DFT results

L12 MnPt3 [Pm-3m], elements: metals by DFT (r2SCAN) -> minimum site-exchange energy of two unlike atoms 1.21 eV
orthorhombic Zr-Pd compound ZrPd5 [Cmmm], (010) slab, outermost layer 2 Pd, subsurface ZrPd by DFT (r2SCAN) -> vacuum work function 4.63 eV
monoclinic indium gallium aluminum phosphide (In2GaAlP4) [Cm], -1.2% (100) biaxial strain by evGW0@PBEsol -> theoretical Eg 1.79 eV; vs lab value: unstrained Al0.25Ga0.25In0.5P (alloy, F-43m): band gap = 2.25 eV (disordered alloy, at direct-indirect crossover composition)
monoclinic PaGeO4Br [C2/m] by DFT (r2SCAN) -> EFG tensor eigenvalue Vzz for Pa -24.1 ×10²¹ V/m², asymmetry parameter of the electric field gradient at Pa 0.31, EFG tensor eigenvalue Vzz for Ge 5.64 ×10²¹ V/m², asymmetry parameter of the electric field gradient at Ge 0.06, absolute value of the nuclear quadrupole coupling constant of germanium 26.7 MHz, frequency of the uppermost Ge NQR line 4.45 MHz
AgBiZnO4 [Imma] by DFT (r2SCAN) -> unscreened plasma frequency 0.52 eV, √⟨v_F²⟩ 1.46 ×10⁵ m/s, λ × ρ0 378 ×10⁻¹⁶ Ω m², smallest principal plasma frequency 0.45 eV, largest intraband plasma frequency 0.58 eV, ρ0λ along the best axis 337 ×10⁻¹⁶ Ω m²
orthorhombic Mo-Ru-Co compound MoRuCo [Amm2], -1% (001) biaxial strain by DFT-PBEsol -> volume per atom 12.7 Å³ per atom
rhombohedral calcium yttrium zirconium oxide (CaY2ZrO6) [R3] by DFT (r2SCAN) -> maximum phonon frequency 658 1/cm, maximum ωLO(Γ) 658 1/cm, mean phonon frequency 325 1/cm, Debye temperature from the mean phonon frequency 623 K, maximum phonon gap 21 1/cm, ZPE 60.4 meV atom⁻¹
tetragonal Mg-Ir-Au compound Mg2IrAu [P4/mmm] by DFT (r2SCAN) -> volume per atom 15.9 Å³ per atom